Simulation summary

When ThOSe (P4/nmm) is calculated with DFT (PBEsol), the unit-cell volume is 111.6 Å³ and the number of atoms in the cell is 6.

We ran DFT (r2SCAN) on LiPbBi (P4/nmm) and found that its unit-cell volume is 163.6 Å³ and its number of atoms in the cell is 6.

When NdEuCuS₃ (No. 62) is calculated with DFT (r2SCAN), the unit-cell volume is 510.5 Å³ and the number of formula units Z is 4.

We ran DFT (r2SCAN) on MgZnIn14 (P4/mmm) and found that its unit-cell volume is 401.3 Å³, its number of formula units Z is 1 and its volume per atom is 25.08 Å³.

When Ba3P6N8O6 (P-3) is calculated with DFT (PBEsol), the unit-cell volume (Z = 1) is 298.0 Å³.

We ran r2SCAN+rVV10 on C₁₄H₁₀CdN₁₂S₂ (No. 14) and found that its unit-cell volume is 886.9 Å³ and its number of formula units Z is 2.

When NaMnVO4 (P-1) is calculated with r2SCAN+U, the unit-cell volume (Z = 2) is 181.9 Å³.

We ran SevenNet-l3i5 (machine-learned potential) on EuMn₂P₂ (No. 164) and found that its unit-cell volume (5 atoms) is 85.73 Å³ and its volume per atom is 17.15 Å³.

We ran DFT (PBEsol) on AgGaTe₂ (No. 140) and found that its unit-cell volume (16 atoms) is 402.9 Å³.

We ran GFN1-xTB (tight binding) on Cu₇Ga (No. 225) and found that its unit-cell volume is 462.3 Å³, its number of atoms in the cell is 32 and its volume per atom is 14.45 Å³.

We ran revTPSS on Pd₂AuIn (No. 123) and found that its unit-cell volume is 65.09 Å³ and its number of atoms in the cell is 4.

When KPb₂BiSe₄ (No. 12) is calculated with r2SCAN+rVV10, the unit-cell volume is 474.6 Å³ and the number of formula units Z is 2.

We ran DFT (r2SCAN) on Ba5Bi4 (Cmce) and found that its unit-cell volume (36 atoms) is 1566 Å³.

We ran PBE+U on GeSnO₃ (No. 38) and found that its unit-cell volume is 143.0 Å³ and its number of atoms in the cell is 10.

When Ba₃SrCu₄Sb₄ (No. 12) is calculated with SevenNet-l3i5 (machine-learned potential), the unit-cell volume is 691.7 Å³, the number of formula units Z is 2 and the volume per atom is 28.82 Å³.

When Ag₂PbTiS₂Se₂ (No. 5) is calculated with DFT (PBEsol), the unit-cell volume (16 atoms) is 372.9 Å³.

We ran hybrid DFT (HSE06) on K₁₈VAs₅S₂₄ (No. 81) and found that its unit-cell volume is 1392 Å³, its number of formula units Z is 1 and its volume per atom is 29.00 Å³.

When Hf₂Rh₅As (No. 55) is calculated with DFT (r2SCAN), the unit-cell volume is 242.2 Å³ and the number of atoms in the cell is 16.

We ran DFT (r2SCAN) on CuMoC2O4NH5 (P-1) and found that its unit-cell volume is 305.8 Å³ and its number of atoms in the cell is 28.

We ran GFN1-xTB (tight binding) on Si₇C (No. 38) and found that its unit-cell volume is 305.2 Å³ and its number of formula units Z is 2.

When SrCaMgAsP (No. 36) is calculated with HISS, the unit-cell volume (20 atoms) is 510.8 Å³ and the volume per atom is 25.54 Å³.

We ran PET-OMAD-S+D3(BJ) (machine-learned potential) on InGa₂Al₃Sb₂P₄ (No. 1) and found that its unit-cell volume (Z = 1) is 274.4 Å³.

We ran DFT-LDA on Li₈WSe₃O₁₆ (No. 3) and found that its unit-cell volume (28 atoms) is 271.6 Å³.

When ReB (No. 187) is calculated with DFT (PBEsol), the unit-cell volume is 20.92 Å³ and the number of formula units Z is 1.